DFT results

[DFT-r2SCAN] Ru2SrO6 (space group P-31m, trigonal), (10-11) surface plane: energy of adsorption Ead of H bound to an anion = -1.03 eV